Computed values

Within r2SCAN+rVV10 with HSE06 band edges, a cubic AuZn(100)/tetragonal Ba4As2O(001) Schottky contact (remark: this method failed a lab check: a barrier's change between two metals on one substrate) is found to have an n-SBH of 0.668 eV and a p-SBH of 0.464 eV.
YSb on a Si(110) substrate was studied in r2SCAN with HSE06 band edges (remark: this method failed its lab check), where its n-SBH equals 0.74 eV and its p-SBH equals 0.38 eV.
Rh(001) on LaAlO3(10−14) (rhombohedral perovskite structure) was studied in r2SCAN+rVV10 with HSE06 band edges, where its n-SBH equals 2.05 eV.
Within r2SCAN with HSE06 band edges, Gd3Si5 on a Ge(110) substrate (remark: 4f levels left out) is found to have an n-SBH of 0.59 eV and a p-SBH of 0.06 eV.
Within r2SCAN+rVV10 with HSE06 band edges, an orthorhombic PtSi(011)/trigonal CaMg2Sb2(10-11) Schottky contact (remark: this method failed a lab check: a barrier's change between two metals on one substrate) is found to have an n-SBH of 0.66 eV and a p-SBH of 0.52 eV.
Within r2SCAN with hybrid band edges, the interface between amorphous Zr0.8Sc0.2O1.9 and GaN (remark: a learned potential made the glass; this method failed a lab check: barrier for electrons) is found to have a conduction band offset (Zr0.8Sc0.2O1.9 relative to GaN) of 1.531 eV.
Within r2SCAN+rVV10 with HSE06 band edges, a cubic Ir(110)/orthorhombic GdAlO3(001) Schottky contact (remark: this method failed a lab check: a barrier's change between two metals on one substrate; 4f levels left out) is found to have an n-SBH of 4.30 eV and a p-SBH of 2.54 eV.
Within r2SCAN+rVV10 with HSE06 band edges, the Ir(111)–TiO2-ended BaTiO3(001) interface is found to have an n-SBH of 0.296 eV.
a trigonal Sb2Te(0001)/monoclinic Nb2O5(100) Schottky contact was studied in r2SCAN+rVV10 with HSE06 band edges (remark: this method failed a lab check: a barrier's change between two metals on one substrate), where its n-SBH equals 0.21 eV and its p-SBH equals 3.89 eV.
Within r2SCAN+rVV10 with HSE06 band edges, a cubic LaRu2(111)/cubic NaCl(100) Schottky contact, lattice match 2 (remark: this method failed a lab check: a barrier's change between two metals on one substrate) is found to have an n-SBH of 1.25 eV and a p-SBH of 5.44 eV.
a tetragonal MoB(001)/cubic SiGe(110) Schottky contact was studied in r2SCAN+rVV10 with HSE06 band edges (remark: this method failed a lab check: a barrier's change between two metals on one substrate), where its n-SBH equals 0.327 eV and its p-SBH equals 0.681 eV.
Within r2SCAN with HSE06 band edges, TiPt8 on a 4H-SiC(000-1) substrate (remark: this method failed its lab check) is found to have an n-SBH of 1.10 eV and a p-SBH of 2.04 eV.
Within r2SCAN with HSE06 band edges, CoAl on a β-Ga2O3(100) substrate (remark: this method failed its lab check) is found to have an n-SBH of -0.04 eV and a p-SBH of 4.22 eV.
Within r2SCAN with HSE06 band edges, RhGe on a SiGe(110) substrate is found to have an n-SBH of 0.82 eV and a p-SBH of 0.22 eV.
Within r2SCAN+rVV10 with HSE06 band edges, a tetragonal In(110)/orthorhombic Ge2ON2(110) Schottky contact (remark: this method failed a lab check: a barrier's change between two metals on one substrate) is found to have an n-SBH of 1.05 eV and a p-SBH of 3.41 eV.
Er on Ga2AsP(001) was studied in r2SCAN with HSE06 band edges (remark: this method failed a lab check: a barrier's change between two contacts on one III–V crystal; this method failed a lab check: a barrier's change between two nitrides or other such compounds on Si or Ge; 4f levels left out), where its n-SBH equals 0.86 eV and its p-SBH equals 0.95 eV.
the Ir(001)–CdF2(110) interface was studied in r2SCAN+rVV10 with HSE06 band edges, where its n-SBH equals 1.05 eV.
Within r2SCAN+rVV10 with HSE06 band edges, an orthorhombic Cu2SnTe3(121)/monoclinic Nb2O5(100) Schottky contact (remark: this method failed a lab check: a barrier's change between two metals on one substrate) is found to have an n-SBH of 0.20 eV and a p-SBH of 3.91 eV.
V2AlC on a SiGe(001) substrate was studied in r2SCAN with HSE06 band edges (remark: this method failed its lab check), where its n-SBH equals 0.63 eV and its p-SBH equals 0.41 eV.
Within r2SCAN+rVV10 with HSE06 band edges, a cubic ThGe(100)/orthorhombic LaAsTe(101) Schottky contact (remark: this method failed a lab check: a barrier's change between two metals on one substrate) is found to have an n-SBH of 0.12 eV.
single-layer MoSSe (S side down)/Fe(110) was studied in r2SCAN+rVV10 with HSE06 band edges (remark: this method failed a lab check: a barrier's change between two contacts, against spectra), where its n-SBH equals 0.64 eV and its p-SBH equals 1.307 eV.
a cubic LuS(100)/cubic MgO(100) Schottky contact was studied in r2SCAN+rVV10 with HSE06 band edges (remark: this method failed a lab check: a barrier's change between two metals on one substrate), where its n-SBH equals 1.90 eV and its p-SBH equals 4.79 eV.
a cubic NiSi2(110)/hexagonal ZnO(11-20) Schottky contact, lattice match 3 was studied in r2SCAN+rVV10 with HSE06 band edges (remark: this method failed a lab check: a barrier's change between two metals on one substrate), where its n-SBH equals -0.225 eV and its p-SBH equals 2.75 eV.
Fm-3m Al(110) on P-4m2 Si3Ge(112) [diamond structure (110)], fit 4 was studied in r2SCAN+rVV10 with HSE06 band edges (remark: this method failed a lab check: a barrier's change between two metals on one substrate), where its n-SBH equals 0.477 eV and its p-SBH equals 0.347 eV.